compound; space group; system; theory; highest power factor over relaxation time (300 K) [×10¹⁰ W/(m K² s)]; highest power factor over relaxation time (600 K) [×10¹⁰ W/(m K² s)]; highest power factor over relaxation time (900 K) [×10¹⁰ W/(m K² s)]
cubic F6 Ge1 Sr1; Fm3̄m; mobile electrons; HSE06 with spin–orbit coupling; 3.3; 9.0; 16